Computed values

crystal, symmetry, theory, result
As3BiC2Y8, Amm2, GGA-PBEsol, cell volume V (28 atoms) 654.9 Å³
L12 Pt3Ti, -, r²SCAN, cell volume V (4 atoms) 60.44 Å³
BaPt4Y, F-43m, WC, cell volume V 467.3 Å³; number of formula units Z 4; volume per atom 19.47 Å³
Cd2Si2Sr, I4/mmm, LDA, cell volume V (Z = 2) 210.8 Å³
IrLa2Na, Fm-3m, r²SCAN, cell volume V (16 atoms) 410.2 Å³
Ba2H4Rh, I4/mmm, r2SCAN+rVV10, cell volume V 251.9 Å³; number of atoms in the cell 14; volume per atom 17.99 Å³
Ir2NbO8Rh, Imm2, MACE-MPA-0 (machine-learned potential), cell volume V 274.1 Å³; number of atoms in the cell 24
TaGe2, P6222, SevenNet-0 (machine-learned potential), cell volume V 147.7 Å³; number of atoms in the cell 9
Co, Fm-3m, GGA-PBEsol, cell volume V (4 atoms) 41.59 Å³; volume per atom 10.40 Å³
BaCaMn2Cl8, P-3, r2SCAN+U+rVV10, cell volume V 323.2 Å³; number of formula units Z 1; volume per atom 26.93 Å³
CaPbSn2Te4, P2/m, GGA-PBEsol, cell volume V (8 atoms) 256.4 Å³
Cr16Ti5V3, P-43m, GGA-PBEsol, cell volume V 303.2 Å³; number of formula units Z 1
Ag2GaInSe4, I-42m, PET-OMat-S (machine-learned potential), cell volume V 437.1 Å³; number of atoms in the cell 16
O5Pd2Y2, P42/m, GGA-PBEsol, cell volume V 219.6 Å³; number of formula units Z 2
Lu2Rh2Sb, Immm, OFR2, cell volume V 198.2 Å³; number of atoms in the cell 10
Ag3LaO12V4, C2/m, PBE+U, cell volume V (40 atoms) 452.8 Å³